Computed values

[DFT (r2SCAN)] RbInMo2O8 in P-3m1: electric field gradient V_zz at Rb = -4.52 ×10²¹ V/m², quadrupole asymmetry parameter for rubidium = 0.00, absolute value of the nuclear quadrupole coupling constant of rubidium = 14.6 MHz, highest Rb NQR frequency = 7.30 MHz, electric field gradient V_zz at In = -2.13 ×10²¹ V/m², quadrupole asymmetry parameter for indium = 0.00
[DFT (r2SCAN)] Nb3GeC2 in P63/mmc: electric field gradient V_zz at Ge = -17.3 ×10²¹ V/m², quadrupole asymmetry parameter for germanium = 0.00, absolute value of the nuclear quadrupole coupling constant of germanium = 82.0 MHz, highest Ge NQR frequency = 13.7 MHz, electric field gradient V_zz at C = -0.03 ×10²¹ V/m²
[DFT (r2SCAN)] ordered Hf0.5Zr1.5Se3 in C2/m: electric field gradient V_zz at Hf = 8.50 ×10²¹ V/m², quadrupole asymmetry parameter for hafnium = 0.24, absolute value of the nuclear quadrupole coupling constant of hafnium = 693 MHz, highest Hf NQR frequency = 148 MHz
[DFT (r2SCAN)] SrCa2Zn in P4mm: electric field gradient V_zz at Sr = -1.44 ×10²¹ V/m², quadrupole asymmetry parameter for strontium = 0.00, absolute value of the nuclear quadrupole coupling constant of strontium = 10.6 MHz, highest Sr NQR frequency = 1.77 MHz, electric field gradient V_zz at Zn = 0.02 ×10²¹ V/m²